Simulation summary

With r2SCAN+rVV10, we obtain for orthorhombic C₄H₁₀O₂SSn in Pnma an electric field gradient Vzz at Sn of -39.7 ×10²¹ V/m², a Sn-site field-gradient asymmetry parameter of 0.84, an electric field gradient Vzz at S of -17.6 ×10²¹ V/m², a S-site field-gradient asymmetry parameter of 0.79, an absolute value of the nuclear quadrupole coupling constant of sulfur of 29.6 MHz and a highest S NQR frequency of 16.3 MHz.

Calculations on rhombohedral Mg₃NP in R-3c with r2SCAN meta-GGA yield an electric field gradient Vzz at Mg of -4.32 ×10²¹ V/m², a Mg-site field-gradient asymmetry parameter of 0.22, an absolute value of the nuclear quadrupole coupling constant of magnesium of 20.8 MHz, a highest Mg NQR frequency of 6.17 MHz, an electric field gradient Vzz at P of 0.54 ×10²¹ V/m² and a P-site field-gradient asymmetry parameter of 0.00.

With r2SCAN meta-GGA, we obtain for Au5In2Al in Cm an electric field gradient Vzz at In of -7.48 ×10²¹ V/m², an In-site field-gradient asymmetry parameter of 0.51, an absolute value of the nuclear quadrupole coupling constant of indium of 140 MHz, a highest In NQR frequency of 22.8 MHz, an electric field gradient Vzz at Al of 2.47 ×10²¹ V/m² and an Al-site field-gradient asymmetry parameter of 0.84.

With r2SCAN meta-GGA, we obtain for cubic O₇Pt₂Sr₂ in Fd-3m an electric field gradient Vzz at Sr of -13.7 ×10²¹ V/m², a Sr-site field-gradient asymmetry parameter of 0.10, an absolute value of the nuclear quadrupole coupling constant of strontium of 101 MHz and a highest Sr NQR frequency of 16.9 MHz.

With r2SCAN meta-GGA, we obtain for orthorhombic Dy₂S₅Sn in Pbam an electric field gradient Vzz at Sn of 3.19 ×10²¹ V/m² and a Sn-site field-gradient asymmetry parameter of 0.64.

Calculations on tetragonal AlNiRh₁₄ in P4/mmm with r2SCAN meta-GGA yield an electric field gradient Vzz at Al of -0.14 ×10²¹ V/m², an Al-site field-gradient asymmetry parameter of 0.00, an absolute value of the nuclear quadrupole coupling constant of aluminum of 0.505 MHz and a highest Al NQR frequency of 0.151 MHz.

Calculations on triclinic C₁₆H₁₁BrI₂Te in P-1 with r2SCAN+rVV10 yield an electric field gradient Vzz at Te of -42.2 ×10²¹ V/m², a Te-site field-gradient asymmetry parameter of 0.43, an electric field gradient Vzz at Br of 69.5 ×10²¹ V/m², a Br-site field-gradient asymmetry parameter of 0.04, an absolute value of the nuclear quadrupole coupling constant of bromine of 519 MHz and a highest Br NQR frequency of 260 MHz.

With r2SCAN meta-GGA, we obtain for LaNi5Si3 in Cmcm an electric field gradient Vzz at La of 3.21 ×10²¹ V/m², a La-site field-gradient asymmetry parameter of 0.49, an absolute value of the nuclear quadrupole coupling constant of lanthanum of 16.0 MHz and a highest La NQR frequency of 3.34 MHz.

Calculations on MgPt4 in Imma with r2SCAN meta-GGA yield an electric field gradient Vzz at Mg of 0.72 ×10²¹ V/m², a Mg-site field-gradient asymmetry parameter of 0.56, an absolute value of the nuclear quadrupole coupling constant of magnesium of 3.44 MHz and a highest Mg NQR frequency of 0.980 MHz.

With r2SCAN meta-GGA, we obtain for rhombohedral Al₃Pd₄Zn in R-3m an electric field gradient Vzz at Zn of 0.20 ×10²¹ V/m², a Zn-site field-gradient asymmetry parameter of 0.00, an absolute value of the nuclear quadrupole coupling constant of zinc of 0.590 MHz and a highest Zn NQR frequency of 0.177 MHz.

Calculations on tetragonal NiSb₄SnZr₁₀ in I422 with r2SCAN meta-GGA yield an electric field gradient Vzz at Sb of 11.8 ×10²¹ V/m², a Sb-site field-gradient asymmetry parameter of 0.91, an absolute value of the nuclear quadrupole coupling constant of antimony of 155 MHz and a highest Sb NQR frequency of 41.6 MHz.

Calculations on cubic NNa₃ in Pm-3m with r2SCAN+rVV10 yield an electric field gradient Vzz at Na of -4.69 ×10²¹ V/m², a Na-site field-gradient asymmetry parameter of 0.00, an absolute value of the nuclear quadrupole coupling constant of sodium of 11.8 MHz, a highest Na NQR frequency of 5.90 MHz and an electric field gradient Vzz at N of 0.00 ×10²¹ V/m².

With r2SCAN meta-GGA, we obtain for stannite Cu2CdSnS4 in I-42m an electric field gradient Vzz at Cu of -0.31 ×10²¹ V/m², a Cu-site field-gradient asymmetry parameter of 0.00, an absolute value of the nuclear quadrupole coupling constant of copper of 1.67 MHz, a highest Cu NQR frequency of 0.834 MHz, an electric field gradient Vzz at Cd of 1.45 ×10²¹ V/m² and a Cd-site field-gradient asymmetry parameter of 0.00.

Calculations on rhombohedral Ca₂Pt₉Sr in R-3m with r2SCAN meta-GGA yield an electric field gradient Vzz at Sr of 8.12 ×10²¹ V/m², a Sr-site field-gradient asymmetry parameter of 0.00, an absolute value of the nuclear quadrupole coupling constant of strontium of 59.9 MHz, a highest Sr NQR frequency of 9.98 MHz, an electric field gradient Vzz at Ca of 0.35 ×10²¹ V/m² and a Ca-site field-gradient asymmetry parameter of 0.00.

Calculations on hexagonal Sc₅Sn₃Zr in P6₃/mcm with r2SCAN meta-GGA yield an electric field gradient Vzz at Zr of -1.04 ×10²¹ V/m², a Zr-site field-gradient asymmetry parameter of 0.00, an absolute value of the nuclear quadrupole coupling constant of zirconium of 4.44 MHz, a highest Zr NQR frequency of 1.33 MHz, an electric field gradient Vzz at Sn of 2.77 ×10²¹ V/m² and a Sn-site field-gradient asymmetry parameter of 0.41.

Calculations on tetragonal B₂Co₅Nb₃ in P4/mbm with r2SCAN meta-GGA yield an electric field gradient Vzz at B of 0.12 ×10²¹ V/m², a B-site field-gradient asymmetry parameter of 0.49, an absolute value of the nuclear quadrupole coupling constant of boron of 0.121 MHz and a highest B NQR frequency of 0.063 MHz.